DFT results

RbVBr3, film, in (10-10) orientation,, about 13 Å thick, with Na for the outermost Rb by HSE06 hybrid DFT → largest spin moment on one atom 2.663 μB
W3Cr3C2N4 [#156] by HSE12s → largest spin moment on one atom 2.702 μB